r²SCAN+rVV10 gives AgZn$_{2}$GaS$_{4}$ in #121 a rigidity modulus of 27 GPa and a Young's modulus (Y) of 74 GPa.
r²SCAN predicts that V$_{3}$Mn$_{2}$C$_{2}$ in #139 has a formation enthalpy of -0.41 eV/atom.
HSE06 with spin–orbit coupling predicts that electrons in Y2ZnPtO6 in P21/c has a maximum S²σ/τ at 300 K of 11 ×10¹⁰ W/(m K² s), a maximum S²σ/τ at 600 K of 29 ×10¹⁰ W/(m K² s) and a maximum S²σ/τ at 900 K of 41 ×10¹⁰ W/(m K² s).
r²SCAN+rVV10 gives P63/mmc Ru(0001) on Pnma YAlO3(001), fit 2 (remark: this method failed a lab check: work of separation) an interfacial work of separation of 1.77 J m-2.
rVV10 gives Ge$_{2}$S$_{2}$SeTe in #156 a wavenumber of the lowest-lying optical phonon at the Brillouin zone centre (negative if imaginary) of 18.71 cm⁻¹.
GGA-PBEsol gives Ti4N3 in Cmmm a formation enthalpy of -1.76 eV/atom.
r²SCAN predicts that Ni8SbP2 in C2/m has a hyperbolic spectral bandwidth Δ(ħω) of 0.00 eV and an average imaginary part of the interband relative permittivity (800–2500 nm) of 36.
r²SCAN predicts that VPd$_{4}$Ag in #47 has a mean V spin moment together with the spin it induces in its surroundings of 1.55 μB.
r²SCAN+rVV10 gives AuIrI$_{4}$ in #15 a volume per atom of 37.5 Å^3/atom.
r²SCAN+rVV10 gives Ba5Bi2AsO in Cmc21 a NN Ba–O separation of 2.40 angstrom, a NN Ba–As separation of 3.17 angstrom and a NN Ba–Bi separation of 3.53 angstrom.
r²SCAN predicts that ScAg$_{2}$Zn$_{2}$ in #8 has a Fermi-level DOS projected onto Sc 3d orbitals (per eV per Sc atom) of 0.79, a Fermi-level DOS projected onto Ag 4d orbitals (per eV per Ag atom) of 0.036 and a Fermi-level DOS projected onto Zn 3d orbitals (per eV per Zn atom) of 0.005.
r²SCAN+rVV10 gives C$_{6}$H$_{3}$N$_{5}$ in #14 a calculated energy gap of 3.10 eV.
r²SCAN predicts that La$_{7}$S in #63 has an ω$_{p}$ of 2.06 eV, an rms Fermi velocity ⟨v_F²⟩^(1/2) of 2.50 ×10⁵ m/s, a λ × ρ$_{0}$ of 31.8 ×10⁻¹⁶ Ω m², a smallest principal plasma frequency of 1.95 eV, a largest principal value of ω$_{p}$ of 2.22 eV and a resistivity–mean free path product along the best axis of 27.9 ×10⁻¹⁶ Ω m².
r²SCAN predicts that Nb$_{6}$MnRh in #200 has a DOS(E$_{F}$) of 0.81 per eV per atom.
r²SCAN predicts that CuAl$_{2}$O$_{4}$ in #8 has a crystallographic density D$_{x}$ of 4.59 g/cm³. Experiment gives CuAl2O4 (spinel, Fd-3m) a density of 4.6 g/cm³ (X-ray density).
r²SCAN gives TbPtSi in #62 a DOS at the Fermi level (SOC included) of 0.43 per eV per atom.
HSE gives arsenopyrite-type RuSbTe a calculated energy gap of 1.07 eV. In the lab, it shows a band gap of 0.5 eV.
r²SCAN predicts that ThZr$_{2}$GeO$_{8}$ in #8 has a static dielectric constant of 25.1.
HSE gives a neutral Pd-on-Zn antisite (PdZn) in Ca$_{2}$Pd$_{3}$Zn in #166 (24-atom cell, from the pure elements) (remark: doubtful: it includes the strain energy of another functional's geometry) a defect formation energy of -0.04 eV.
r²SCAN predicts that huntite-type TmAl$_{3}$(BO$_{3}$)$_{4}$ (remark: signs depend on the cell's orientation) has a Pockels tensor component r$_{11}$ (electronic part) of 0.68 pm/V and a Pockels tensor component r$_{41}$ (electronic part) of 0.00 pm/V.
r²SCAN predicts that Hf$_{3}$Ni$_{3}$Sb$_{4}$ (110) in #220 (no spin) has a surface formation energy of 1.33 J m-2.
HSE predicts that Sr2PuRuO6 in P21/c has a calculated energy gap of 1.32 eV.
r²SCAN predicts that PdTi$_{2}$Se$_{4}$ in #12 has an incompressibility of 74 GPa.
r²SCAN predicts that BaCa$_{3}$Rh in #44 has a Ba-site V$_{zz}$ of 6.78 ×10²¹ V/m², a (V$_{xx}$ − V$_{yy}$)/V$_{zz}$ at the Ba site of 0.40, an absolute value of eQV_zz/h at the barium nucleus of 38.7 MHz and a highest Ba NQR frequency of 19.9 MHz.